Calculated properties

r²SCAN with HSE06 band edges predicts that interstitial O in K3NaTh2O6 in C2/c (in the growth that favours it most) (remark: further charges may be stable) has a formation energy with Fermi level at valence band top (charge 0) of 1.28 eV, a formation energy with Fermi level at valence band top (charge -1) of 4.75 eV and a formation energy with Fermi level at valence band top (charge -2) of 7.49 eV. strained cells' levels (r²SCAN, without spin-orbit coupling) predicts that Rb2HgSnTe4 in I-42m, #121 (temperature: 600, bands: hse06, carriers: electrons, doping: 19) has an electrons' deformation potential of 1.2 eV. r²SCAN+rVV10 predicts that non-crystalline Ta2O5-Ga2O3-TiO2-Nb2O5 (molar ratio 50:16.4:27.6:6) (remark: a learned potential made the glass; this method failed its lab check; its conductivities tend to be low) has a Allen-Feldman thermal conductivity (600 K) of 0.892 W/(m K). r²SCAN gives W2Mo3Si3 in Ibam, #72 an energy of formation of -0.30 eV per atom. r²SCAN+U gives MnIn2CrO6 in P1, #1 an energy of formation of -2.01 eV per atom. r²SCANh predicts that zinc-blende CdS in F-43m has an isotropic shear modulus of 17.5 GPa, an isotropic Young's modulus of 47.9 GPa, an isotropic Poisson's ratio of 0.371, an elastic constant C11 of 74.6 GPa, an elastic constant C12 of 55.5 GPa and an elastic constant C13 of 55.5 GPa. In experiments on CdS (P63mc), the Young's modulus is 42 GPa and the Poisson's ratio is 0.38. In experiments on CdS (hexagonal, P63mc), the shear modulus is 15 GPa (293 K, polycrystal average from single-crystal data). r²SCANh gives double perovskite LiLa2NbO6 (shear strain of +1.5% between the [001] and [010] directions) a theoretical smallest direct gap of 5.018 eV. r²SCAN+rVV10 with HSE06 band edges predicts that a Ba(K) center in K3Ag3As2 in R-3m, #166 (growth environment most conducive to this defect, lattice site 6c (0, 0, 0.41)) has a formation energy with Fermi level at valence band top (charge +1) of -0.51 eV and a formation energy with Fermi level at valence band top (charge 0) of 1.10 eV. r²SCAN+U gives Li3BiMnO6 in C2 a mean Bader charge (Li) of 0.91 e, a mean Bader charge (Bi) of 2.56 e, a mean Bader charge (Mn) of 1.99 e and a mean Bader charge (O) of -1.21 e. r²SCAN+rVV10 predicts that the LaPd3(111)/SrCaGe(100) interface (remark: this method failed a lab check: work of separation) has a work of separation of 1.32 J/m². r²SCAN predicts that laurionite-type lead iodide hydroxide has a bulk modulus of 25 GPa. r²SCAN+rVV10 predicts that C21H25NO6 in P1, #1 has an electrons per atom (filled shells, N 2p) of 3.8 and a band centre from the valence band top (filled shells, N 2p) of -4.77 eV. r²SCAN+rVV10 gives Ba2La4Sb3O2 in I4/mmm a mean Bader basin volume (Ba) of 30.5 Å³, a mean Bader basin volume (La) of 23.7 Å³, a mean Bader basin volume (Sb) of 48.8 Å³ and a mean Bader basin volume (O) of 15.5 Å³. r²SCAN+rVV10 gives CrSnSe3 in P21/m, #11 an elastic constant (C44) of 8.5 GPa, an elastic constant (C55) of 13.3 GPa, an elastic constant (C66) of 37.2 GPa, an elastic constant (C15) of -0.7 GPa, an elastic constant (C25) of -0.1 GPa and an elastic constant (C35) of 0.6 GPa. r²SCAN gives Hf3Bi in Pm-3n, #223 (in the Nb3Bi lattice) a mean distance to the nearest neighbour of 2.755 Å and a mean distance from the Hf site to its 14 nearest neighbours of 3.110 Å. r²SCAN+U predicts that MgV3O4F4 in Pm, #6 has a Curie temperature of 114 K, a mean field temperature of 257 K, a Curie Weiss temperature of 166 K and a magnon bandwidth of 190 meV.